Calculated properties

Ga3Mg2Zn (Fmmm)
functional: DFT-r2SCAN
distance to the convex hull: 57 meV atom⁻¹
cohesive energy per atom: 2.33 eV per atom
DOS at the Fermi level: 0.29 per eV per atom
bare electronic specific heat coefficient γ: 4.08 mJ/(mol K²)
ρ_calc: 4.99 g/cc

Ge2PtSrZn (I-4m2)
functional: DFT-r2SCAN
distance to the convex hull: 41 meV atom⁻¹
cohesive energy per atom: 3.97 eV per atom
DOS at the Fermi level: 0.33 per eV per atom
bare electronic specific heat coefficient γ: 3.90 mJ/(mol K²)
ρ_calc: 8.31 g/cc
formation enthalpy with spin-orbit coupling: -0.612 eV per atom